* Y3AsTe2 in C2/m: r2SCAN+rVV10 wavelength (dip in reflectance) 630 nm, reflectance (dip in reflectance) 16 %
* ScHf2Co4Si4 in Immm: DFT (r2SCAN) (remark: metallic, and in good metals electrons carry most of the heat) bulk over shear modulus 1.52, longitudinal sound speed 6.36 km/s, transverse sound speed 3.76 km/s, mean sound speed 4.17 km/s, Debye temperature 517 K, minimum lattice thermal conductivity 1.3 W/(m K)
* Ca3Pd2Zn7 in R-3m: DFT (r2SCAN) electrons per atom (filled shells, Pd 4d) 9.6, band centre from the Fermi level (filled shells, Pd 4d) -3.08 eV, electrons per atom (filled shells, Zn 3d) 10, band centre from the Fermi level (filled shells, Zn 3d) -7.46 eV
* MgSi2C2 in R-3m: hybrid DFT (HSE06) theoretical least direct gap 3.21 eV, density 3.10 g/cm³, energy above competing phases 109 meV/atom
* rhombohedral LaNiO3: hybrid DFT (HSE06) theoretical gap of one spin 3.81 eV
* BaCdSeTe in R3m: DFT (r2SCAN) (remark: doubtful) hole mass (harmonic mean over directions) 0.592 m_e
* FeCl2F in Pnna: hybrid DFT (HSE06) theoretical band gap 2.7 eV
* Pd2ZnSi2 in C2/m: DFT (r2SCAN) reflectance (450 nm) 50 %, reflectance (550 nm) 54 %, reflectance (633 nm) 56 %, reflectance (650 nm) 55 %
* GaAl4N2P3 in I-4m2, under biaxial strain of -0.8% in the (001) plane: PET-OMat-S (machine-learned potential) energy relative to the unstrained cell 0.896 meV/atom, mean in-plane stress, positive in tension -1.147 GPa
* Hf3ZrCN3 in Pm-3m, neutral C vacancy (VC), supercell size: 32 atoms: DFT (PBEsol) density of states within about 0.4 eV of the Fermi level 0.320 states/eV per atom
* CoAlO3 in R-3: r2SCAN+U isochoric specific heat at 298 K 0.596 J/(g K)
* BaPtZn2Si in I4mm: DFT (r2SCAN) lowest optical phonon at the zone centre (negative if imaginary) 82.73 cm⁻¹
* Sr3In8Al3 in Immm: DFT (r2SCAN) wavelength (dip in reflectance) 690 nm, reflectance (dip in reflectance) 66 %
* SrNiCu2 in R-3m: DFT (r2SCAN) volume 19 Å³ per atom
* RuIrO3 in P2/m: DFT (r2SCAN) net moment 0.0 μB per atom
* Ag2AuCu5 in Amm2: DFT (LDA) energy of formation 0.0 eV per atom
* Zn2SnSiP4 in I-4: hybrid DFT (HSE06) volume 21 Å³ per atom
* α-GdC2: optB88-vdW (remark: in its own antiferromagnetic order) net moment 0.0 μB per atom
* Rh4Zn2GaSi in P4/mmm: DFT (r2SCAN) energy of formation -0.7 eV per atom
* NaSi3BO8 in P-1, holes: r2SCAN with spin–orbit coupling (remark: The holes are so heavy that they may hop rather than move in bands, which the calculation assumes) Seebeck coefficient at 300 K (doping 1e+18 per cm³) 743 μV/K, Seebeck coefficient at 300 K (doping 1e+19 per cm³) 544 μV/K, Seebeck coefficient at 300 K (doping 1e+20 per cm³) 346 μV/K, Seebeck coefficient at 300 K (doping 1e+21 per cm³) 144 μV/K
* RbNaAuH3 in P63/mmc: DFT (r2SCAN) energy above hull 72 meV/atom, cohesive energy 2.27 eV/atom, density 4.72 g/cm³, formation energy with spin-orbit coupling -0.235 eV/atom
* Sr4AlTaO8 in Cmmm: DFT (r2SCAN) mean on site force constant (Sr) 124 N/m, mean on site force constant (Al) 281 N/m, mean on site force constant (Ta) 567 N/m, mean on site force constant (O) 189 N/m
* LaPdScSe3 in P2_1/m: HSE06 with spin–orbit coupling undoped Seebeck coefficient (third, 300 K) 110 μV/K, undoped Seebeck coefficient (third, 600 K) 6 μV/K, undoped Seebeck coefficient (third, 900 K) -27 μV/K
* SrAu2O4 in I4_1/a: DFT (r2SCAN) mean on site force constant (Sr) 102 N/m, mean on site force constant (Au) 469 N/m, mean on site force constant (O) 219 N/m
* ScHfZrRh in P4mm: DFT (r2SCAN) absorption of a small sphere in water (400 to 700 nm) 17 μm²/μm³, absorption of a small sphere in water (700 to 1350 nm) 5.0 μm²/μm³
* Ag2Al2SeS3 in C2, electrons: HSE06 with spin–orbit coupling Seebeck coefficient at 900 K (doping 1e+18 per cm³) -447 μV/K, Seebeck coefficient at 900 K (doping 1e+19 per cm³) -254 μV/K, Seebeck coefficient at 900 K (doping 1e+20 per cm³) -96 μV/K
* Pt2B in Pnnm, (0 1 0) face, top layer Pt, then B: DFT (r2SCAN) surface energy 2.1 J/m²
* TlLaMgBr6 in P-31c: r2SCAN+rVV10 mean Bader charge (Tl) 0.73 e, mean Bader charge (La) 2.03 e, mean Bader charge (Mg) 1.72 e, mean Bader charge (Br) -0.74 e
* YInAl2N4 in I-4, +1.5% biaxial strain in the (001) plane: B3PW91 volume 13 Å³ per atom
* RuRh2Pd2 in P-3m1, 99Ru Mössbauer spectrum: DFT (r2SCAN) isomer shift against Ru metal (Ru) 0.00 mm/s, quadrupole coupling (Ru) 0.10 mm/s, field gradient Vzz (Ru) 1.29 ×10²¹ V/m², field gradient's asymmetry (Ru) 0.00
* CsRb(BH4)2 in R-3m: hybrid DFT (HSE06) theoretical band gap 6.9 eV
* β-AlxIn1−xGaO3 (x = 0.5)–β-(AlxGa1−x)2O3 (x = 0.375) heterointerface on a (010) β-Ga2O3 substrate: a dielectric-dependent hybrid with spin–orbit coupling electron barrier from the first layer into the second 0.878 eV, theoretical first layer's gap 4.691 eV, theoretical second layer's gap 5.781 eV